When Ag3BiTe4 in I4/mmm is calculated with mBEEF, the DOS near EF (about ±0.2 eV) is 0.562 states/eV per atom.
When La2BiInO7 in Imma is calculated with r2SCAN + SOC, the undoped a-axis Seebeck coefficient at 900 K is -266 μV K⁻¹, the intrinsic Sbb(900 K) is -649 μV K⁻¹ and the Sc (undoped, 900 K) is -673 μV K⁻¹.
We ran r²SCAN on SrSbS3 in Pnma and found that its bulk elastic modulus is 58 GPa.
When ordered Zn0.25Cd0.75S0.25Se0.5Te0.25 in Cm (+3% uniaxial strain along [010], other dimensions held) is calculated with PET-OMat-S (machine-learned potential) (remark: without LO-TO splitting), the top zone-centre optical mode is 240 cm-1.
We ran r²SCAN on Ti2NiPd6 in Fmmm and found that its Im ε_inter at ħω = 0.5 eV is 54, its Im ε_inter at ħω = 0.75 eV is 39, its Im ε_inter at ħω = 1 eV is 42, its Im ε_inter at ħω = 1.25 eV is 44, its Im ε_inter at ħω = 1.5 eV is 40 and its Im ε_inter at ħω = 2 eV is 29.
When Lu2MnO2Se2 in P-4m2 is calculated with r²SCAN, the electron band mass is 1.70 m_0.
We ran r²SCAN on Ag3Cu3Pt in Cmcm (remark: doubtful: two programs disagree under PBEsol) and found that its longest Cu bond length in the first coordination shell is 3.082 angstrom.
When LaY3Al2 in Pmc21 is calculated with r²SCAN, the number of electrons in occupied 3p states per Al atom is 2.4 and the Al 3p-band center vs. EF (occupied states) is -1.54 eV.
We ran r2SCAN + SOC on holes in Ca2AlSbO6 in P21/c and found that its thermopower S with 1e+18 carriers/cm³ at 600 K is 790 μV K⁻¹, its thermopower S with 1e+19 carriers/cm³ at 600 K is 592 μV K⁻¹, its thermopower S with 1e+20 carriers/cm³ at 600 K is 394 μV K⁻¹ and its thermopower S with 1e+21 carriers/cm³ at 600 K is 207 μV K⁻¹.
When Sr2CaAs2 in Ibam (at 300 K) is calculated with r2SCAN+rVV10, the frequency below which phonons contribute 50% of κL is 63 cm-1 and the frequency below which phonons contribute 90% of κL is 195 cm-1.
We ran HISS on Zr substituting for Cr (12-fold site) in Cr in Pm-3n (1 in 32) and found that its DOS near EF (about ±0.4 eV) is 0.454 states/eV per atom.
When C14H15IO4S in P-1 is calculated with r2SCAN + SOC, the magnitude of the valence-band spin splitting is 0.00 meV, the linear-in-k valence-band spin-splitting parameter is 0.00 eV Å, the spin-splitting energy ΔE (CB) is 0.00 meV and the CB spin-splitting coefficient α is 0.00 eV Å.
When Ba8P5H in I-4 is calculated with derived from diffusion Monte Carlo on cohesion (with LDA's fixed nodes) and from the RPA on formation and cohesion (on r2SCAN's orbitals), the RPA underbinding in the cohesive energy is 0.08 eV per atom.
We ran r²SCAN on the (1 0 0) ZrNbO4 surface in C2/m (O-terminated, with Nb, O and O beneath) and found that its scalar surface stress ½ Tr f (positive if tensile) is -2.9 N/m.
We ran r2SCAN + SOC on BaZn2V2O8 in R-3 and found that its magnitude of the valence-band spin splitting is 0.00 meV, its linear-in-k valence-band spin-splitting parameter is 0.00 eV Å, its spin-splitting energy ΔE (CB) is 0.00 meV and its CB spin-splitting coefficient α is 0.00 eV Å.
When InGa4P2As3 in R3m is calculated with r²SCAN, the heat of formation is -0.44 eV per atom.